Simulation summary

IrCo₂PtAl₄ (#166)
functional: PBEsol+DMFT
electronic specific heat coefficient Cel/T: 30.944 mJ/(mol K²)

Ti₄MnAu₃ (#123)
functional: PBEsol+DMFT
electronic specific heat coefficient Cel/T: 26.704 mJ/(mol K²)

VNi6Ge6 (P6/mmm)
functional: PBEsol+DMFT
electronic specific heat coefficient Cel/T: 48.48 mJ/(mol K²)

VCoGe₂ (#129), -1% (001) biaxial strain
functional: PBEsol+DMFT
electronic specific heat coefficient Cel/T: 9.776 mJ/(mol K²)

CoFe₇ (#225)
functional: PBEsol+DMFT
electronic specific heat coefficient Cel/T: 61.672 mJ/(mol K²)

SrRhGa (#129), +0.75% (001) biaxial strain
functional: PBEsol+DMFT
electronic specific heat coefficient Cel/T: 1.995 mJ/(mol K²)

Ru2Cu4Al5In3 (C2)
functional: PBEsol+DMFT
electronic specific heat coefficient Cel/T: 11.38 mJ/(mol K²)

FeAlSi₂ (#63), uniaxial [001] strain of +4.5%
functional: PBEsol+DMFT
electronic specific heat coefficient Cel/T: 4.936 mJ/(mol K²)

LaCuO₃ (#167), uniaxial [0001] strain of +2.4%
functional: PBEsol+DMFT
electronic specific heat coefficient Cel/T: 3.640 mJ/(mol K²)

AgCuO₂ (#53)
functional: PBEsol+DMFT
electronic specific heat coefficient Cel/T: 10.356 mJ/(mol K²)

TaPd (#129), (110) surface, 7.0 Å thin film
functional: PBEsol+DMFT
electronic specific heat coefficient Cel/T: 3.752 mJ/(mol K²)

Ir₃Co₄Pt (#99), (110) surface, 3.7 Å thin film
functional: PBEsol+DMFT
electronic specific heat coefficient Cel/T: 188.64 mJ/(mol K²)